* C$_{4}$H$_{12}$Ag$_{2}$N$_{4}$O$_{8}$Pt (P2$_{1}$/c, no. 14), at 0.5 GPa: DD-RSH-CAM theoretical energy band gap 5.2 eV
* Bi$_{2}$Br$_{8}$CsCu (P$\bar{1}$, no. 2): r2SCAN+rVV10 theoretical energy band gap 1.8 eV